First-principles data

At the r2SCAN level, Ba4LaIn5 [P4/mmm] shows a unit-cell volume (Z = 1) of 372.4 Å³.

According to r2SCAN, Ba3SrRhAu [Pmm2] has a unit cell volume (Z = 1) of 226.4 Å³.

According to r2SCAN, CrNbF6 [P4/mmm] has a unit cell volume of 127.3 Å³ and a number of formula units Z of 1.

According to HSEsol, hexagonal SnAg [P6₃/mmc, No. 194] has a cell volume of 89.55 Å³ and a number of formula units Z of 2.

At the PBEsol level, Y4Pd3Pt [P4/mmm] shows a cell volume V of 165.2 Å³ and a number of formula units Z of 1.

According to r2SCAN+U, FeCr(PO4)2 [P21/m] has a cell volume V (24 atoms) of 265.2 Å³ and a volume per atom of 11.05 Å³.

At the r2SCAN+rVV10 level, tetragonal Rb₃BN₂ [I4/mmm, No. 139] shows a conventional cell volume (Z = 2) of 264.6 Å³.

At the r2SCAN-L level, trigonal Cu₂In₃ [P3̄m1, No. 164] shows a volume of the unit cell of 98.55 Å³ and a number of formula units Z of 1.

According to PET-OMat-S (machine-learned potential), Ni2Bi3 [P-3m1] has a cell volume V of 115.5 Å³, a number of atoms in the cell of 5 and a volume per atom of 23.11 Å³.

At the SevenNet-0 (machine-learned potential) level, tetragonal Mg₄AgGa₅ [P4/mmm, No. 123] shows a unit cell volume of 190.6 Å³ and a number of formula units Z of 1.

According to r2SCAN+D3(BJ), orthorhombic Ge₂C₃ [Imma, No. 74] has a unit cell volume (20 atoms) of 245.0 Å³.

At the r2SCAN+rVV10 level, Mg2HgTe3 [Cc] shows a unit cell volume (Z = 4) of 811.4 Å³.

According to PBE, rhombohedral Mn₅S₄Se [R3m, No. 160] has a cell volume V (hexagonal axes) of 703.9 Å³, a number of formula units Z of 3 and a volume per atom of 23.46 Å³.

At the r2SCAN level, rock-salt manganese mononitride shows a cell volume V (Z = 4) of 73.60 Å³.

At the PBEsol level, cubic NbRuMo₂ [Fm3̄m, No. 225] shows a unit cell volume (16 atoms) of 244.7 Å³.

According to r2SCAN+rVV10, marcasite-type ruthenium diantimonide has a volume of the conventional unit cell of 127.6 Å³ and a number of atoms in the cell of 6.